Simulation summary

Task: estimate the PBEsol result for NaCl-type lithium hydride.
Answer: cell volume V 62.76 Å³, number of formula units Z 4 and volume per atom 7.846 Å³

Task: estimate the r2SCAN result for HfNb4MoSn2 (P-4m2).
Answer: cell volume (Z = 1) 149.5 Å³ and volume per atom 18.69 Å³

Q: What does r2SCAN+rVV10 give for C3H9ClN4O7 (P-1)?
A: The unit-cell volume is 457.4 Å³ and the number of atoms in the cell is 48.

Q: What does PBEsol give for Nb4Co5NiAl2 (Amm2)?
A: The volume of the conventional unit cell (24 atoms) is 309.2 Å³ and the volume per atom is 12.88 Å³.

Task: estimate the PBEsol result for Sc2Hf3ZrZn6 (I4mm).
Answer: cell volume V (24 atoms) 421.5 Å³ and volume per atom 17.56 Å³

Task: estimate the r2SCAN result for orthorhombic Nb<sub>2</sub>B<sub>3</sub> (#63).
Answer: volume of the conventional unit cell 201.6 Å³ and number of atoms in the cell 20

Task: estimate the r2SCAN+D3(BJ) result for Cs3KH4 (Cmmm).
Answer: unit cell volume 469.1 Å³ and number of formula units Z 2

Q: What does PBEsol give for zircon dysprosium orthovanadate?
A: The unit cell volume is 315.8 Å³ and the number of formula units Z is 4.

Q: What does HSE06 give for orthorhombic Pt<sub>3</sub>GeS<sub>4</sub> (#25)?
A: The cell volume (8 atoms) is 150.2 Å³ and the volume per atom is 18.77 Å³.

Task: estimate the PBEsol result for orthorhombic TaVO<sub>4</sub> (#65).
Answer: unit cell volume (Z = 2) 130.4 Å³

Task: estimate the PET-OMat-S (machine-learned potential) result for Nb2Co3Pd (C2).
Answer: unit cell volume 167.5 Å³ and number of formula units Z 2

Task: estimate the r2SCAN result for cubic ThSiO<sub>4</sub> (thorium(IV) silicate) (#230).
Answer: unit cell volume 1922 Å³ and number of atoms in the cell 144